Calculated properties

| Crystal | Symmetry | Theory | Remark | Result |
|---|---|---|---|---|
| orthorhombic NiGe | - | r²SCAN | - | unit cell volume (Z = 4) 106.4 Å³ |
| orthorhombic KTaSe3 | Pna2_1 | r²SCAN | - | unit cell volume (20 atoms) 569.8 Å³ |
| hexagonal ScSH | P-6m2 | PBE0 | - | unit cell volume (Z = 1) 37.04 Å³ |
| tetragonal LiAlSiO4 | I-4 | GGA-PBEsol | - | unit cell volume (14 atoms) 162.3 Å³ |
| AgAuTe | Cmcm | PET-OMat-S+D3(BJ) (machine-learned potential) | doubtful: it relaxed to a cell whose proportions differ from the given one's by over 8% | unit cell volume (12 atoms) 286.9 Å³; volume per atom 23.90 Å³ |
| Sr2SSe | P4/mmm | r²SCAN | - | unit cell volume 117.2 Å³; number of formula units Z 1; volume per atom 29.31 Å³ |
| α-ZnAl2S4 | - | GGA-PBEsol | - | unit cell volume 992.8 Å³; number of atoms in the cell 56 |
| tetragonal Sr2MgCu | P4mm | OFR2 | - | unit cell volume 122.9 Å³; number of atoms in the cell 4 |
| tetragonal Cd4ZnSe5 | I-4m2 | Stillinger-Weber (force field) | - | unit cell volume 532.4 Å³; number of formula units Z 2 |
| trigonal PbZn2SeTe2 | P3m1 | PET-OMat-S (machine-learned potential) | - | unit cell volume (6 atoms) 193.3 Å³; volume per atom 32.22 Å³ |
| orthorhombic ordered AlP0.8As0.2 | Imm2 | GGA-PBEsol | - | unit cell volume (20 atoms) 418.6 Å³ |
| rock-salt GaTe | Fm-3m | optPBE-vdW | - | unit cell volume 212.9 Å³; number of formula units Z 4 |
| W2MoS4Te2 | Cm | rev-vdW-DF2 | - | unit cell volume 366.8 Å³; number of atoms in the cell 18 |
| TaNCl2 | C2/m | r²SCAN+rVV10 | - | unit cell volume (Z = 4) 333.6 Å³ |
| orthorhombic Na2ZnF4 | Pbca | r²SCAN | - | unit cell volume (Z = 4) 349.4 Å³ |
| cubic SrTl | Pm-3m | LDA | - | unit cell volume (Z = 1) 61.43 Å³; volume per atom 30.72 Å³ |